Computed values

Ag2Cr2SiS6 (space group C2/m, No. 12) by r2SCAN shifted to the HSE06 gap => static refractive index n(0) 2.67, high-frequency dielectric constant 7.11, n at 589 nm 2.91, double refraction at long wavelengths 0.087, Δn(589 nm) 0.172, photon energy at which the direct absorption coefficient reaches 1 μm⁻¹ 2.79 eV
Na2BaSi2O6 (space group P21, No. 4) by r2SCAN shifted to the HSE06 gap => static refractive index n(0) 1.60, high-frequency dielectric constant 2.57, n at 589 nm 1.62, double refraction at long wavelengths 0.021, Δn(589 nm) 0.022, Abbe's number 63
C2H3AgN4 (space group C2/c, No. 15) by r2SCAN+rVV10 shifted to the HSE06 gap => static refractive index n(0) 1.81, high-frequency dielectric constant 3.29, n at 589 nm 1.84, double refraction at long wavelengths 0.252, Δn(589 nm) 0.265, Abbe's number 38
BaY3F11 (space group P-1, No. 2) by r2SCAN shifted to the HSE06 gap => static refractive index n(0) 1.55, high-frequency dielectric constant 2.40, n at 589 nm 1.56, double refraction at long wavelengths 0.017, Δn(589 nm) 0.017, Abbe's number 98
K6MnS4 (space group P63mc, No. 186) by r2SCAN+rVV10 shifted to the HSE06 gap => static refractive index n(0) 1.86, high-frequency dielectric constant 3.47, n at 589 nm 1.95, double refraction at long wavelengths 0.013, Δn(589 nm) 0.024, Abbe's number 11
Na3Sm2DySe6 (space group C2/m) by r2SCAN+rVV10 shifted to the HSE06 gap => static refractive index n(0) 2.39, high-frequency dielectric constant 5.69, n at 589 nm 2.55, double refraction at long wavelengths 0.137, Δn(589 nm) 0.187, Abbe's number 10
PaIrS4 (space group Cccm, No. 66) by r2SCAN shifted to the HSE06 gap => static refractive index n(0) 3.01, high-frequency dielectric constant 9.03, n at 589 nm 3.70, double refraction at long wavelengths 0.199, Δn(589 nm) 0.593, photon energy at which the direct absorption coefficient reaches 1 μm⁻¹ 2.07 eV
K2Pt(SH)6 (space group P-3, No. 147) by r2SCAN+rVV10 shifted to the HSE06 gap => static refractive index n(0) 2.07, high-frequency dielectric constant 4.30, n at 589 nm 2.19, double refraction at long wavelengths 0.049, Δn(589 nm) 0.038, Abbe's number 11